DFT results

formula, symmetry, theory, unit cell volume (Z = 1) [Å³]
Ta2Ni5Pd5, Pmmm, PET-OMat-S (machine-learned potential), 165.3